DFT results

When Pt₄Sn (space group I4/m) is calculated with DFT-r2SCAN, the average Bader volume per Pt atom is 16.8 Å3 and the average Bader volume per Sn atom is 13.6 Å3.
We ran DFT-r2SCAN on ordered Mg₀.₂₅Zn₀.₇₅Al₃ (space group P4/mmm) and found that its average Bader volume per Mg atom is 5.7 Å3, its average Bader volume per Zn atom is 17.3 Å3 and its average Bader volume per Al atom is 16.6 Å3.
We ran DFT-r2SCAN on TiRuRh₂ (space group P4/mmm) and found that its average Bader volume per Ti atom is 8.8 Å3, its average Bader volume per Ru atom is 15.6 Å3 and its average Bader volume per Rh atom is 15.7 Å3.
We ran DFT-r2SCAN on Y₆MgPd₂ (space group Immm) and found that its average Bader volume per Y atom is 23.6 Å3, its average Bader volume per Mg atom is 36.3 Å3 and its average Bader volume per Pd atom is 33.8 Å3.
When lanthanum tungsten nitride (LaWN₃) (space group Amm2) is calculated with DFT-r2SCAN, the average Bader volume per La atom is 18.1 Å3, the average Bader volume per W atom is 9.8 Å3 and the average Bader volume per N atom is 12.7 Å3.
We ran r2SCAN+rVV10 on AlPSe₄ (space group C2/c) and found that its average Bader volume per Al atom is 6.2 Å3, its average Bader volume per P atom is 15.0 Å3 and its average Bader volume per Se atom is 36.7 Å3.
When Sc₄Zn₃Ga (space group R3̄m) is calculated with DFT-r2SCAN, the average Bader volume per Sc atom is 12.3 Å3, the average Bader volume per Zn atom is 23.9 Å3 and the average Bader volume per Ga atom is 27.2 Å3.
When Rb2Tl2SnCl6 (space group C2/m) is calculated with r2SCAN+rVV10, the average Bader volume per Rb atom is 27.8 Å3, the average Bader volume per Tl atom is 33.0 Å3, the average Bader volume per Sn atom is 22.4 Å3 and the average Bader volume per Cl atom is 34.7 Å3.
We ran r2SCAN+rVV10 on NpSe2I12 (space group R-3m) and found that its average Bader volume per Np atom is 21.6 Å3, its average Bader volume per Se atom is 24.1 Å3 and its average Bader volume per I atom is 50.3 Å3.
We ran DFT-r2SCAN on Ag2AlSnS4 (space group I-4) and found that its average Bader volume per Ag atom is 22.6 Å3, its average Bader volume per Al atom is 5.4 Å3, its average Bader volume per Sn atom is 23.3 Å3 and its average Bader volume per S atom is 29.1 Å3.
We ran DFT-r2SCAN on Zr₆Ni₁₆Al₇ (space group Fm3̄m) and found that its average Bader volume per Zr atom is 14.8 Å3, its average Bader volume per Ni atom is 16.2 Å3 and its average Bader volume per Al atom is 6.3 Å3.
When CaLaCu (space group I4mm) is calculated with r2SCAN+rVV10, the average Bader volume per Ca atom is 18.6 Å3, the average Bader volume per La atom is 36.4 Å3 and the average Bader volume per Cu atom is 31.2 Å3.